{"compound": "Ti4AuInN2", "space_group": "P-6m2", "method": "r2SCAN meta-GGA", "Δ_SC [meV]": 0.041, "London length λ_L [nm]": 71, "coherence length [nm]": 1200, "Sommerfeld constant γ including the electron-phonon factor (1 + λ) [mJ/(K² mol of formula units)]": 14, "Fermi-level density of states g(E_F) summed over spin [per eV per atom]": 0.53, "plasma frequency [eV]": 3.3}
{"compound": "Rh3Te8", "space_group": "R-3", "method": "PBEsol+SOC", "Δ_SC [meV]": 0.033, "London length λ_L [nm]": 94, "coherence length [nm]": 1800, "Sommerfeld constant γ including the electron-phonon factor (1 + λ) [mJ/(K² mol of formula units)]": 13, "Fermi-level density of states g(E_F) summed over spin [per eV per atom]": 0.35, "plasma frequency [eV]": 2.5}
{"compound": "YRuSi", "space_group": "Pnma", "method": "r2SCAN meta-GGA", "Δ_SC [meV]": 0.34, "spread in the pairing gap Δ [%]": 30, "London length λ_L [nm]": 83, "coherence length [nm]": 110, "Sommerfeld constant γ including the electron-phonon factor (1 + λ) [mJ/(K² mol of formula units)]": 8.8, "Fermi-level density of states g(E_F) summed over spin [per eV per atom]": 0.80}
{"compound": "orthorhombic Y3Ge5", "method": "r2SCAN meta-GGA", "Δ_SC [meV]": 0.77, "spread in the pairing gap Δ [%]": 65, "London length λ_L [nm]": 100, "coherence length [nm]": 57, "Sommerfeld constant γ including the electron-phonon factor (1 + λ) [mJ/(K² mol of formula units)]": 14, "Fermi-level density of states g(E_F) summed over spin [per eV per atom]": 0.40}
{"compound": "Ti3ZnO", "space_group": "Cmcm", "method": "r2SCAN meta-GGA", "Δ_SC [meV]": 0.085, "London length λ_L [nm]": 70, "coherence length [nm]": 540, "Sommerfeld constant γ including the electron-phonon factor (1 + λ) [mJ/(K² mol of formula units)]": 9.9, "Fermi-level density of states g(E_F) summed over spin [per eV per atom]": 0.60, "plasma frequency [eV]": 3.4}
{"compound": "ZrHg3", "space_group": "Pm-3m", "method": "r2SCAN meta-GGA", "Δ_SC [meV]": 0.25, "spread in the pairing gap Δ [%]": 50, "London length λ_L [nm]": 54, "coherence length [nm]": 240, "Sommerfeld constant γ including the electron-phonon factor (1 + λ) [mJ/(K² mol of formula units)]": 13, "Fermi-level density of states g(E_F) summed over spin [per eV per atom]": 0.82}
{"compound": "ScRuGe", "space_group": "P-62m", "method": "r2SCAN meta-GGA", "Δ_SC [meV]": 0.019, "London length λ_L [nm]": 80, "coherence length [nm]": 3300, "Sommerfeld constant γ including the electron-phonon factor (1 + λ) [mJ/(K² mol of formula units)]": 3.0, "Fermi-level density of states g(E_F) summed over spin [per eV per atom]": 0.31, "plasma frequency [eV]": 2.9}
{"compound": "Ti3TaN4", "space_group": "Pm-3m", "method": "r2SCAN meta-GGA", "Δ_SC [meV]": 3.7, "spread in the pairing gap Δ [%]": 39, "London length λ_L [nm]": 34, "coherence length [nm]": 21, "Sommerfeld constant γ including the electron-phonon factor (1 + λ) [mJ/(K² mol of formula units)]": 17, "Fermi-level density of states g(E_F) summed over spin [per eV per atom]": 0.42}
{"compound": "La3Ni4Si4", "space_group": "Immm", "method": "r2SCAN meta-GGA", "Δ_SC [meV]": 0.38, "spread in the pairing gap Δ [%]": 53, "London length λ_L [nm]": 76, "coherence length [nm]": 110, "Sommerfeld constant γ including the electron-phonon factor (1 + λ) [mJ/(K² mol of formula units)]": 30, "Fermi-level density of states g(E_F) summed over spin [per eV per atom]": 0.73}
{"compound": "BaAl2", "space_group": "Fd-3m", "method": "r2SCAN meta-GGA", "Δ_SC [meV]": 0.55, "spread in the pairing gap Δ [%]": 12, "London length λ_L [nm]": 52, "coherence length [nm]": 160, "Sommerfeld constant γ including the electron-phonon factor (1 + λ) [mJ/(K² mol of formula units)]": 5.7, "Fermi-level density of states g(E_F) summed over spin [per eV per atom]": 0.49}
{"compound": "Nb4GaC2", "space_group": "R-3m", "method": "r2SCAN meta-GGA", "Δ_SC [meV]": 0.14, "spread in the pairing gap Δ [%]": 50, "London length λ_L [nm]": 54, "coherence length [nm]": 510, "Sommerfeld constant γ including the electron-phonon factor (1 + λ) [mJ/(K² mol of formula units)]": 11, "Fermi-level density of states g(E_F) summed over spin [per eV per atom]": 0.45}
{"compound": "La2Ru2Ga2C", "space_group": "C2/m", "method": "r2SCAN meta-GGA", "Δ_SC [meV]": 0.083, "London length λ_L [nm]": 80, "coherence length [nm]": 690, "Sommerfeld constant γ including the electron-phonon factor (1 + λ) [mJ/(K² mol of formula units)]": 10, "Fermi-level density of states g(E_F) summed over spin [per eV per atom]": 0.43, "plasma frequency [eV]": 3.0}
{"compound": "MoPd4", "space_group": "I4/m", "method": "r2SCAN meta-GGA", "Δ_SC [meV]": 0.026, "London length λ_L [nm]": 56, "coherence length [nm]": 1900, "Sommerfeld constant γ including the electron-phonon factor (1 + λ) [mJ/(K² mol of formula units)]": 16, "Fermi-level density of states g(E_F) summed over spin [per eV per atom]": 1.00, "plasma frequency [eV]": 4.1}
{"compound": "Pd7Se4", "space_group": "P21212", "method": "r2SCAN meta-GGA", "Δ_SC [meV]": 0.030, "London length λ_L [nm]": 100, "coherence length [nm]": 1400, "Sommerfeld constant γ including the electron-phonon factor (1 + λ) [mJ/(K² mol of formula units)]": 16, "Fermi-level density of states g(E_F) summed over spin [per eV per atom]": 0.44, "plasma frequency [eV]": 2.3}
{"compound": "Ta5Se2", "space_group": "I4/mmm", "method": "PBEsol+SOC", "Δ_SC [meV]": 0.18, "spread in the pairing gap Δ [%]": 110, "London length λ_L [nm]": 69, "coherence length [nm]": 300, "Sommerfeld constant γ including the electron-phonon factor (1 + λ) [mJ/(K² mol of formula units)]": 15, "Fermi-level density of states g(E_F) summed over spin [per eV per atom]": 0.60}